Computed values

CsKSe (No. 129)
functional: GGA-PBEsol
unit cell volume: 228.5 Å³
number of formula units Z: 2

AcTe2S (Cmcm)
functional: r2SCAN meta-GGA
unit cell volume (Z = 4): 499.2 Å³
volume per atom: 31.20 Å³

Pt2AlGaGe2 (No. 115)
functional: r2SCAN+SOC
cell volume V (6 atoms): 104.9 Å³

MoN (molybdenum mononitride) (No. 194)
functional: HSE06 hybrid DFT
cell volume (Z = 4): 78.11 Å³

FeBrCl (No. 17)
functional: r2SCAN+rVV10
volume of the conventional unit cell (6 atoms): 159.4 Å³

GeSi2N4 (No. 11)
functional: GGA-PBEsol
unit cell volume (14 atoms): 156.8 Å³

Sn5SeTe4 (R-3m)
functional: r2SCAN+SOC
cell volume V (hexagonal axes, 30 atoms): 936.2 Å³
volume per atom: 31.21 Å³

Zr5TiSi4 (No. 83)
functional: HISS
cell volume: 179.9 Å³
number of atoms in the cell: 10